Calculated properties

Within r2SCAN, hexagonal YPd2Ga3 (space group P6/mmm, No. 191) is found to have a unit cell volume (6 atoms) of 103.6 Å³. orthorhombic RuCo2NiRh2Al6 (space group Pmm2, No. 25) was studied in PBEsol, where its unit cell volume (Z = 1) equals 148.1 Å³. Within r2SCAN, orthorhombic BiScO4 (space group Cmmm, No. 65) is found to have a unit cell volume of 154.6 Å³ and a number of atoms in the cell of 12. tetragonal MgZnO2 (space group P-4m2, No. 115) was studied in MACE-MPA-0 (machine-learned potential), where its unit cell volume equals 49.03 Å³ and its number of formula units Z equals 1. monoclinic LaMn2NbO6 (space group Pc, No. 7) was studied in PBE+U, where its unit cell volume equals 256.8 Å³, its number of atoms in the cell equals 20 and its volume per atom equals 12.84 Å³. Within LDA, trigonal Li3Ag3H5Br (space group P3m1, No. 156) is found to have a unit cell volume (Z = 1) of 131.6 Å³. tetragonal Zr3Sb5 (space group P-4n2, No. 118) was studied in r2SCAN, where its unit cell volume (Z = 4) equals 772.8 Å³. Within r2SCAN+rVV10, orthorhombic Ca4InN (space group Cmcm, No. 63) is found to have a unit cell volume of 631.2 Å³ and a number of formula units Z of 4. Within PET-OMAD-S (machine-learned potential), hexagonal YZnGa (space group P63mc, No. 186) is found to have a unit cell volume of 116.0 Å³, a number of atoms in the cell of 6 and a volume per atom of 19.33 Å³. rhombohedral Ga4NP3 (space group R3m, No. 160) was studied in PET-MAD-S 1.6 (machine-learned potential), where its unit cell volume (hexagonal axes, 24 atoms) equals 429.8 Å³. orthorhombic RaSnWO6 (space group Pnma, No. 62) was studied in r2SCAN, where its unit cell volume equals 510.8 Å³ and its number of formula units Z equals 4. Within r2SCAN, rhombohedral Mg4ZnS4Se (space group R3m, No. 160) is found to have a unit cell volume (hexagonal axes) of 681.6 Å³ and a number of atoms in the cell of 30. hexagonal LuRu3B2 (space group P6/mmm, No. 191) was studied in PBEsol, where its unit cell volume (6 atoms) equals 76.01 Å³. Within PBE+D3(BJ), cubic SbNa3 (space group Fm-3m, No. 225) is found to have a unit cell volume (16 atoms) of 400.1 Å³ and a volume per atom of 25.01 Å³. Ca3La3As2PS3 (space group Cm) was studied in HSE06, where its unit cell volume equals 636.2 Å³, its number of formula units Z equals 2 and its volume per atom equals 26.51 Å³. Al2In2P3As (space group P3m1) was studied in BEEF-vdW, where its unit cell volume equals 195.2 Å³ and its number of atoms in the cell equals 8. Within rMS-RPBEl, cubic YBi (space group Pm-3m, No. 221) is found to have a unit cell volume of 58.73 Å³ and a number of formula units Z of 1. trigonal Pd2AuInSn (space group P3m1, No. 156) was studied in PET-MAD-S 1.6 (machine-learned potential), where its unit cell volume (5 atoms) equals 97.20 Å³ and its volume per atom equals 19.44 Å³. Within r2SCAN+rVV10, monoclinic ZrSn2Se6 (space group C2/c, No. 15) is found to have a unit cell volume of 1016 Å³, a number of atoms in the cell of 36 and a volume per atom of 28.21 Å³. Within r2SCAN, tetragonal LaRh2NiB (space group P4/mmm, No. 123) is found to have a unit cell volume of 74.14 Å³ and a number of formula units Z of 1. cubic Rb2TlScF6 (space group F-43m, No. 216) was studied in r2SCAN0, where its unit cell volume equals 782.8 Å³, its number of atoms in the cell equals 40 and its volume per atom equals 19.57 Å³. hcp Sc (space group P63/mmc, No. 194) was studied in PBEsol, where its unit cell volume (2 atoms) equals 47.30 Å³. Within MACE-MPA-0 (machine-learned potential), trigonal Al8N3As4Sb (space group P3m1, No. 156) (remark: doubtful: it relaxed to a cell whose proportions differ from the given one's by over 8%) is found to have a unit cell volume (Z = 1) of 293.2 Å³. Within optB86b-vdW, tetragonal Y2AsN (space group P4/mmm, No. 123) is found to have a unit cell volume (Z = 1) of 78.89 Å³.